Simulation summary

According to r²SCAN, ZnSn₂O₅ (zinc tin oxide) (Cmcm, #63) has a conventional cell volume of 417.9 Å³, a number of formula units Z of 4 and a volume per atom of 13.06 Å³.
At the EAM (force field) level, PtFeCo₃Ni₃ intermetallic (C2/m, #12) shows a volume of the unit cell of 179.6 Å³ and a number of atoms in the cell of 16.
At the LDA level, Ir₃Au intermetallic (R-3m, #166) shows a cell volume (hexagonal axes, Z = 3) of 174.0 Å³.
According to PBEsol, Nb11Ga4 (P2/m) has a unit cell volume of 503.1 Å³ and a number of atoms in the cell of 30.